First-principles data

r2SCAN+rVV10 predicts that Li2BeF4 (Cmcm) has a magnetic moment of 0.00 μB/formula unit.
r2SCAN predicts that ZrWSi (#62) has a total spin moment of 0.00 μB per formula unit.
r2SCAN+rVV10 gives Ga3S4 (#63) a net magnetic moment of 0.00 μB per formula unit.
LDA predicts that Cu2MnIn (#225) has a total magnetic moment of 3.62 μB per formula unit.
r2SCAN gives NbRu2 (#71) a net magnetic moment of 0.00 μB per formula unit.
r2SCAN predicts that Ni8Zn2Sn (#12) has a net magnetic moment of 2.13 μB per formula unit.
r2SCAN predicts that NiTeS (#62) (remark: the magnetic order is undecided) has a magnetic moment of 0.00 μB per formula unit.
r2SCAN predicts that WAlSi (#153) has a magnetic moment of 0.00 μB per formula unit.
r2SCAN gives CaCuO3 (Pnma) a magnetic moment of 0.00 μB/formula unit.
r2SCAN gives A15 W3Si (Pm-3n) a magnetic moment per formula unit of 0.00 μB.
r2SCAN gives CsZnTh2SbTe4 (#140) a total spin moment per formula unit of 0.00 μB.
r2SCANh predicts that LiHgPO4 (#62) has a M_tot of 0.00 μB per formula unit.
r2SCAN+U predicts that MnTiCl4 (#15) has a net magnetic moment of 0.00 μB/formula unit.
r2SCAN+rVV10 predicts that alpha-tetraphosphorus pentasulfide has a total spin moment of 0.00 μB/formula unit.
r2SCAN predicts that tetragonal copper manganese arsenide has a net moment of 0.00 μB/formula unit.
PBEsol predicts that Yb3LuCo8 (P-4m2) (remark: doubtful; another spin order may be lower) has a total magnetic moment per formula unit of 10.10 μB.